1. monoclinic ordered Cs₀.₅RbK₀.₅AuBi [Pm]: DFT-r2SCAN highest phonon frequency at q = 0 for the cell used in the calculation 148.6 1/cm, energy of mixing ΔE_mix (reference states: CsK₃Au₂Bi₂ and CsRb₃Au₂Bi₂, both in space group Pm) -0.976 meV/atom